| Compound | Theory | Remark | Helper's share of the nitride's rate | Log10 of the nitride's etch rate in nm/min | Log10 of the selectivity for nitride |
|---|---|---|---|---|---|
| HF/trifluoroacetic acid at 230 °C and 20000 Pa | B3LYP-D3(BJ) saddle energies with OrbMol vibrations in Eyring rates | the pressure is the additive's, beside 1,000 Pa of HF | 0.99 | -0.82 | 5.30 |